First-principles data

| Compound | Space group | Case | Method | Remark | Result |
|---|---|---|---|---|---|
| Zn₈Co₄La | I4/mmm | - | r²SCAN + SOC | - | orbital moments (spins along c, Co) 0.076 μB; orbital moments (spins along a, Co) 0.069 μB |
| SnHgAg₂Te₂S₂ | C2 | N(S), in the growth regime where the defect forms most readily | r²SCAN+rVV10 with HSE06 band edges | - | formation energy with Fermi level at valence band top (charge 0) 3.58 eV; formation energy with Fermi level at valence band top (charge -1) 3.70 eV |
| SnB₂O₃F₂ | P31m | at T = 600 K | r²SCAN+rVV10 | - | median free path (heat carriers) 13 nm; median speed (heat carriers) 3.0 km/s; median lifetime (heat carriers) 4.1 ps |
| Ag₄Mg₆SrBa | Pmmm | periodic 1/1 multilayer | DFT (r2SCAN) | - | density 4.490 g/cm³; mean distance to the nearest neighbour 2.991 Å; lattice constant a 4.619 Å; lattice constant b 6.086 Å; lattice constant c 10.55 Å; mean distance from Sr to its 18 nearest neighbours 3.690 Å |
| FeCu2 | P21/m | - | PBEsol+DMFT | not the ground state | largest lasting moment of a d shell in the paramagnet 2.217 μB; largest instantaneous moment of a d shell 2.537 μB |
| PtMo₃B₃ | Cmcm | - | DFT (r2SCAN) | - | permittivity at 633 nm (ε1) 2.0; permittivity at 633 nm (ε2) 32 |
| Ir₁₂FeMn₃ | Im3̄m | - | SOGGA | - | net moment 0.5 μB/atom |
| ZnAl2O4 spinel | Fd-3m | Mn on Zn's site | r²SCAN with HSE06 band edges | - | transition level above valence band (+3/+2) 0.50 eV; transition level below conduction band (+3/+2) 5.48 eV; transition level above valence band (+2/+1) 0.98 eV; transition level below conduction band (+2/+1) 5.00 eV; transition level above valence band (+1/0) 1.98 eV; transition level below conduction band (+1/0) 4.01 eV |
| Ga₆RhBa | P4/mmm | - | DFT (r2SCAN) | - | reflectance (450 nm) 50 %; reflectance (550 nm) 56 %; reflectance (633 nm) 62 %; reflectance (650 nm) 63 % |
| SnIn₂ZnO₆ | Ibca | - | DFT (r2SCAN) | - | shear modulus 65 GPa; Young's modulus 173 GPa |
| MoLiOBr₂F₃ | P1̄ | (012̄)-oriented surface | r²SCAN+rVV10 | perhaps lowered by a distortion | surface energy 0.2 J/m2 |
| L12 PbPd₃ | - | - | DFT (r2SCAN) | - | computed band gap 0.0 eV |